Ni2GeO4 (space group Fd-3m, cubic), +1% (001) biaxial strain by hybrid DFT (HSE06) (remark: without LO-TO splitting) → highest phonon wavenumber at q = 0 (without LO–TO splitting) 761 1/cm
wurtzite-stannite Cu2HgSiSe4 by DFT (r2SCAN) (remark: without LO-TO splitting) → highest phonon wavenumber at q = 0 (without LO–TO splitting) 410 1/cm